First-principles data

1. hexagonal hafnium diboride, at 600 K: DFT (r2SCAN) median mean free path of heat-carrying phonons 73 nm, median group velocity vg of the heat carriers 3.6 km/s, median phonon scattering time for heat-carrying modes 24 ps
2. monoclinic MnCa2GeO6 (#14), at 600 K: r2SCAN+U median mean free path of heat-carrying phonons 15 nm, median group velocity vg of the heat carriers 4.4 km/s, median phonon scattering time for heat-carrying modes 3.5 ps
3. In2AlAs3 (I-4m2), at 600 K: r2SCAN+rVV10 median mean free path of heat-carrying phonons 110 nm, median group velocity vg of the heat carriers 2.3 km/s, median phonon scattering time for heat-carrying modes 49 ps
4. hexagonal SnCrO2 (#194), at 600 K: r2SCAN+U median mean free path of heat-carrying phonons 14 nm, median group velocity vg of the heat carriers 4.4 km/s, median phonon scattering time for heat-carrying modes 3.0 ps
5. RbCrV2O7 (P2/c), at 300 K: r2SCAN+U median mean free path of heat-carrying phonons 15 nm, median group velocity vg of the heat carriers 2.5 km/s, median phonon scattering time for heat-carrying modes 7.4 ps
6. rhombohedral SmNaS2 (#166), at 600 K: DFT (r2SCAN) median mean free path of heat-carrying phonons 8.8 nm, median group velocity vg of the heat carriers 2.4 km/s, median phonon scattering time for heat-carrying modes 3.4 ps
7. rhombohedral Bi2Te3 (bismuth(III) telluride) (#160), at 300 K: r2SCAN+rVV10 median mean free path of heat-carrying phonons 50 nm, median group velocity vg of the heat carriers 1.4 km/s, median phonon scattering time for heat-carrying modes 34 ps
8. tetragonal U2LiRbS5 (#140), at 300 K: DFT (r2SCAN) median mean free path of heat-carrying phonons 27 nm, median group velocity vg of the heat carriers 2.0 km/s, median phonon scattering time for heat-carrying modes 14 ps
9. monoclinic Ba6Te3Se2S (#12), at 300 K: r2SCAN+rVV10 median mean free path of heat-carrying phonons 33 nm, median group velocity vg of the heat carriers 1.6 km/s, median phonon scattering time for heat-carrying modes 19 ps
10. tetragonal SnZn2SiP4 (#82), at 300 K: DFT (r2SCAN) median mean free path of heat-carrying phonons 500 nm, median group velocity vg of the heat carriers 3.2 km/s, median phonon scattering time for heat-carrying modes 160 ps
11. 8H-zinc sulphide, at 600 K: DFT (r2SCAN) median mean free path of heat-carrying phonons 130 nm, median group velocity vg of the heat carriers 2.7 km/s, median phonon scattering time for heat-carrying modes 46 ps
12. aragonite-type praseodymium borate, at 600 K: DFT (r2SCAN) median mean free path of heat-carrying phonons 7.1 nm, median group velocity vg of the heat carriers 3.0 km/s, median phonon scattering time for heat-carrying modes 2.4 ps
13. monoclinic YSbS3 (#11), at 300 K: r2SCAN+rVV10 median mean free path of heat-carrying phonons 36 nm, median group velocity vg of the heat carriers 2.4 km/s, median phonon scattering time for heat-carrying modes 14 ps
14. CF-type monocalcium aluminate, at 300 K: DFT (r2SCAN) median mean free path of heat-carrying phonons 20 nm, median group velocity vg of the heat carriers 5.0 km/s, median phonon scattering time for heat-carrying modes 3.8 ps
15. monoclinic Ba5TeS4 (#12), at 600 K: r2SCAN+rVV10 median mean free path of heat-carrying phonons 24 nm, median group velocity vg of the heat carriers 1.9 km/s, median phonon scattering time for heat-carrying modes 11 ps
16. matlockite-type gadolinium oxychloride, at 600 K: DFT (r2SCAN) median mean free path of heat-carrying phonons 4.0 nm, median group velocity vg of the heat carriers 2.5 km/s, median phonon scattering time for heat-carrying modes 1.8 ps